DFT results

- Ba3SrH6N2Se12 (P-6): PET-MAD-S 1.6+D3(BJ) (machine-learned potential) unit-cell volume 555.6 Å³, number of formula units Z 1
- Bi4As3Se (Pm): r2SCAN+rVV10 conventional cell volume (8 atoms) 221.7 Å³
- MgPd7Si2 (I4/mmm): DFT-r2SCAN cell volume (Z = 2) 305.0 Å³, volume per atom 15.25 Å³
- CsMg2Cd2P3 (R-3m): DFT-HSE06 volume of the unit cell (hexagonal axes) 613.6 Å³, number of formula units Z 3, volume per atom 25.56 Å³